| compound | space group | case | method | remark | result |
|---|---|---|---|---|---|
| MgZnSeS | P3m1 | holes | HSE06 + SOC | - | Seebeck coefficient (1e+18 cm⁻³ doping, 600 K) 582 μV/K; Seebeck coefficient (1e+19 cm⁻³ doping, 600 K) 386 μV/K; Seebeck coefficient (1e+20 cm⁻³ doping, 600 K) 204 μV/K; Seebeck coefficient (1e+21 cm⁻³ doping, 600 K) 85 μV/K |
| Cu2HgIn2S5 | Cm | electrons | r²SCAN + SOC | The undoped crystal's own electrons and holes change the coefficient by 10 μV/K or more up to 10¹⁸ per cm³ at 300 K, up to 10¹⁹ at 600 K and up to 10¹⁹ at 900 K, and the second set's often at heavier doping and lower temperature too. Those values hang on the gap, and on giving electrons and holes the same relaxation time. r2SCAN can close a real gap | Seebeck coefficient (1e+18 cm⁻³ doping, 600 K) -58 μV/K; Seebeck coefficient (1e+19 cm⁻³ doping, 600 K) -80 μV/K; Seebeck coefficient (1e+20 cm⁻³ doping, 600 K) -51 μV/K |
| orthorhombic BaTe$_2$O$_6$ | Cmcm | valence-band holes | r²SCAN + SOC | - | Seebeck coefficient (1e+18 cm⁻³ doping, 600 K) 762 μV/K; Seebeck coefficient (1e+19 cm⁻³ doping, 600 K) 564 μV/K; Seebeck coefficient (1e+20 cm⁻³ doping, 600 K) 367 μV/K; Seebeck coefficient (1e+21 cm⁻³ doping, 600 K) 177 μV/K |
| orthorhombic ScB$_2$C$_2$ | Pbam | free carriers (electrons) | r²SCAN + SOC | The undoped crystal's own electrons and holes change the coefficient by 10 μV/K or more up to 10²¹ per cm³ at 300 K, up to 10²¹ at 600 K and up to 10²¹ at 900 K, and the second set's often at heavier doping and lower temperature too. Those values hang on the overlap, and on giving electrons and holes the same relaxation time. r2SCAN can close a real gap | Seebeck coefficient (1e+18 cm⁻³ doping, 600 K) -5 μV/K; Seebeck coefficient (1e+19 cm⁻³ doping, 600 K) -5 μV/K; Seebeck coefficient (1e+20 cm⁻³ doping, 600 K) -5 μV/K; Seebeck coefficient (1e+21 cm⁻³ doping, 600 K) -4 μV/K |